Simulation summary

| compound | symmetry | system | functional | remark | result |
|---|---|---|---|---|---|
| HoHO (holmium hydride oxide) | F-43m, No. 216 | T = 600 K | r2SCAN meta-GGA | - | median free path (heat carriers) 41 nm; median speed (heat carriers) 3.0 km/s; median lifetime (heat carriers) 11 ps |
| VSe (vanadium monoselenide) | P6₃/mmc, No. 194 | biaxial ε_∥ = -2.4%, (0001) plane | DFT (PBEsol) | not the ground state | density of states within about 0.2 eV of the Fermi level 1.200 states/eV per atom; mean Fermi velocity 2.229 10⁵ m/s; spin polarisation near the Fermi level 41.90 %; largest spin moment on one atom 1.660 μB; energy relative to the unstrained cell 4.480 meV/atom; mean in-plane stress, positive in tension -1.567 GPa |
| RhIr₂Pt | P4mm, No. 99 | - | r2SCAN meta-GGA | - | electrons per atom (filled shells, Rh 4d) 8.2; band centre from the Fermi level (filled shells, Rh 4d) -3.00 eV; electrons per atom (filled shells, Ir 5d) 7.8; band centre from the Fermi level (filled shells, Ir 5d) -3.97 eV; electrons per atom (filled shells, Pt 5d) 8.9; band centre from the Fermi level (filled shells, Pt 5d) -3.88 eV |
| YZnGa₂ | Cmcm, No. 63 | - | r2SCAN meta-GGA | - | formation energy -0.52 eV per atom |
| Co2Pt2Ni5 | C2/m | - | WC | - | density of states within about 0.2 eV of the Fermi level 1.265 states/eV per atom; spin polarisation near the Fermi level -72.63 %; largest spin moment on one atom 1.802 μB |
| Ca₂Ni₃O₈ | C2/m, No. 12 | - | r2SCAN+U | - | elastic constant (C46) -0.3 GPa |
| PrIrGe | Pnma | - | r2SCAN meta-GGA | 4f levels left out | theoretical band gap 0.00 eV |
| (001) Ti₂Sn surface | Cmcm, No. 63 | film 6.6 angstroms in thickness | r2SCAN meta-GGA | - | surface energy 1.72 J/m² |